{"formula": "(10-10)-oriented zinc hexafluorostannate surface", "sg": "R-3, rhombohedral", "case": "slab thickness = 7.6 Å", "xc": "sX-LDA", "computed smallest direct gap [eV]": 4.331}
{"formula": "PdN2F14", "sg": "I4/m, tetragonal", "case": "+3% biaxial strain parallel to (001)", "xc": "DD-RSH-CAM", "computed smallest direct gap [eV]": 9.649}
{"formula": "NaHg2GaTe4", "sg": "I-42m", "xc": "mBJ", "computed smallest direct gap [eV]": 0.830}
{"formula": "K2CuAuO4", "sg": "Amm2", "case": "on the lattice of Rb2CuAuO4", "xc": "PBEsol+U", "computed smallest direct gap [eV]": 0.874}